{"formula": "C6H5Cu2N5", "sg": "P21/c, no. 14", "case": "N vacancy, at (0.36, 0.67, 0.88) on a 4e lattice site", "xc": "HSE06", "(0/−1) defect level above the top of the valence band [eV]": 2.23, "(0/−1) defect level below the bottom of the conduction band [eV]": 0.77}
{"formula": "Zr(Se0.9695O0.0305)2", "sg": "P-3m1, no. 164", "case": "chemically disordered alloy", "xc": "r2SCAN+rVV10", "remark": "The cell didn't keep the structure that is given, since its atoms moved up to 0.9 Å from their sites, so its values are those of a distorted form", "average volume per atom [A^3/atom]": 25.4}
{"formula": "Zn3NaCsO4", "sg": "Cm, no. 8", "case": "(1 0 0)-oriented surface", "xc": "r2SCAN", "surface formation energy [J/m²]": 0.50}
{"formula": "RhScF6", "sg": "R-3, no. 148", "case": "self-trapped hole polaron", "xc": "r2SCAN", "E_trap [eV]": 1.03, "trap level above the valence band edge [eV]": 2.15, "lattice deformation energy [eV]": 1.12, "activation energy for hopping [eV]": 0.37}